DFT results

r2SCAN+rVV10 shifted to the HSE06 gap run on Cl8H2KP in P-1 finished: lowest photon energy with direct absorption coefficient α_dir ≥ 1 μm⁻¹ = 3.55 eV, calculated absorption edge offset above Eg = 0.20 eV, lowest photon energy with direct absorption coefficient α_dir ≥ 10 μm⁻¹ = 4.17 eV, α at 589 nm (direct transitions only) = 0.00 per μm, ideal solar conversion efficiency of a 0.5 micron thick PV cell without phonon-assisted absorption = 1.1 %
r2SCAN shifted to the HSE06 gap run on GdO16V4Y3 in C222 finished: lowest photon energy with direct absorption coefficient α_dir ≥ 1 μm⁻¹ = 4.83 eV, calculated absorption edge offset above Eg = 0.35 eV, lowest photon energy with direct absorption coefficient α_dir ≥ 10 μm⁻¹ = 5.23 eV, α at 589 nm (direct transitions only) = 0.00 per μm, ideal solar conversion efficiency of a 0.5 micron thick PV cell without phonon-assisted absorption = 0.0 %
r2SCAN+rVV10 shifted to the HSE06 gap run on C8H16Cl5NbO2 in P-1 finished: lowest photon energy with direct absorption coefficient α_dir ≥ 1 μm⁻¹ = 3.57 eV, calculated absorption edge offset above Eg = 0.05 eV, lowest photon energy with direct absorption coefficient α_dir ≥ 10 μm⁻¹ = 4.07 eV, α at 589 nm (direct transitions only) = 0.00 per μm, ideal solar conversion efficiency of a 0.5 micron thick PV cell without phonon-assisted absorption = 0.9 %
r2SCAN+rVV10 shifted to the HSE06 gap run on Cl6CsHgTl in P312 finished: lowest photon energy with direct absorption coefficient α_dir ≥ 1 μm⁻¹ = 3.65 eV, calculated absorption edge offset above Eg = 0.28 eV, lowest photon energy with direct absorption coefficient α_dir ≥ 10 μm⁻¹ = 4.22 eV, α at 589 nm (direct transitions only) = 0.00 per μm, ideal solar conversion efficiency of a 0.5 micron thick PV cell without phonon-assisted absorption = 0.6 %
r2SCAN shifted to the HSE06 gap + SOC run on Bi7O24Ti6Y in P1 finished: lowest photon energy with direct absorption coefficient α_dir ≥ 1 μm⁻¹ = 4.07 eV, calculated absorption edge offset above Eg = 0.52 eV, lowest photon energy with direct absorption coefficient α_dir ≥ 10 μm⁻¹ = 4.37 eV, α at 589 nm (direct transitions only) = 0.00 per μm, ideal solar conversion efficiency of a 0.5 micron thick PV cell without phonon-assisted absorption = 0.0 %
r2SCAN shifted to the HSE06 gap run on CaCdF8NaY in I-4m2 finished: lowest photon energy with direct absorption coefficient α_dir ≥ 1 μm⁻¹ = 8.09 eV, calculated absorption edge offset above Eg = 0.60 eV, lowest photon energy with direct absorption coefficient α_dir ≥ 10 μm⁻¹ = 8.43 eV, α at 589 nm (direct transitions only) = 0.00 per μm, ideal solar conversion efficiency of a 0.5 micron thick PV cell without phonon-assisted absorption = 0.0 %
r2SCAN+rVV10 shifted to the HSE06 gap run on C11H12N2OS in P-1 finished: lowest photon energy with direct absorption coefficient α_dir ≥ 1 μm⁻¹ = 4.27 eV, calculated absorption edge offset above Eg = 0.06 eV, lowest photon energy with direct absorption coefficient α_dir ≥ 10 μm⁻¹ = 4.27 eV, α at 589 nm (direct transitions only) = 0.00 per μm, ideal solar conversion efficiency of a 0.5 micron thick PV cell without phonon-assisted absorption = 0.0 %
r2SCAN+rVV10 shifted to the HSE06 gap run on Cs3CdI5 in Pnma finished: lowest photon energy with direct absorption coefficient α_dir ≥ 1 μm⁻¹ = 4.02 eV, calculated absorption edge offset above Eg = 0.13 eV, lowest photon energy with direct absorption coefficient α_dir ≥ 10 μm⁻¹ = 4.47 eV, α at 589 nm (direct transitions only) = 0.00 per μm, ideal solar conversion efficiency of a 0.5 micron thick PV cell without phonon-assisted absorption = 0.0 %